Simulation summary

Formula; Space group; Functional; Result
Rb3Co2O5; Cm; r²SCAN+U; conventional cell volume (Z = 4) 739.6 Å³
Ag₂LiO₄V; I-42m, #121; r²SCAN; volume of the unit cell (16 atoms) 210.6 Å³
MgSi2O5; Cmcm; N12; unit cell volume (32 atoms) 296.0 Å³
Mn₄NiPdRh₂; P4/mmm, #123; r²SCAN; unit cell volume (8 atoms) 111.2 Å³